DFT results

## Sc4Co3Zn (P4/mmm)
DFT (r2SCAN) results
remark: metallic, and in good metals electrons carry most of the heat
Pugh's ratio B/G: 1.53
longitudinal sound velocity vL: 5.67 km/s
transverse sound velocity: 3.35 km/s
mean sound velocity vm: 3.72 km/s
characteristic Debye temperature Θ: 436 K
amorphous limit of the lattice thermal conductivity: 1.1 W/m-K

## tetragonal Cu2InAlS4 (I-42m), mobile electrons
r2SCAN + spin-orbit coupling results
remark: The undoped crystal's own electrons and holes change the coefficient by 10 μV/K or more up to 10¹⁸ per cm³ at 900 K, and the second set's often at heavier doping and lower temperature too. Those values hang on the gap, and on giving electrons and holes the same relaxation time. r2SCAN usually makes a gap too narrow. HSE06 gives these bands a gap of 1.75 eV
thermoelectric power (TEP) at room temperature with doping of 1e+18 per cubic centimetre: -293 μV/K
thermoelectric power (TEP) at room temperature with doping of 1e+19 per cubic centimetre: -122 μV/K
thermoelectric power (TEP) at room temperature with doping of 1e+20 per cubic centimetre: -35 μV/K